Simulation summary

Crystal, Symmetry, Functional, Result
CdZn2Sn3O9, P3c1, r²SCAN, magnetic moment per formula unit 0.00 μB
Bi₂Sn₃Te₆, "R-3m, #166", HSEsol, net moment per formula unit 0.00 μB